DFT results

Ti$_{2}$IrZn (space group Cmcm, No. 63); DFT (r2SCAN); DOS at the Fermi level (SOC included) 0.83 per eV per atom; SOC-corrected cohesive energy 4.88 eV per atom
K$_{3}$TcO$_{2}$(CN)$_{4}$ (space group P-1, No. 2); r2SCAN shifted to the HSE06 gap; photon energy hν at the 1 per micron onset of direct absorption 4.76 eV; calculated optical absorption onset relative to E$_{g}$ 0.87 eV; photon energy hν at the 10 per micron onset of direct absorption 4.80 eV; α$_{dir}$(589 nm) 0.00 per μm; ideal solar conversion efficiency of a 0.5 micron thick PV cell without phonon-assisted absorption 0.0 %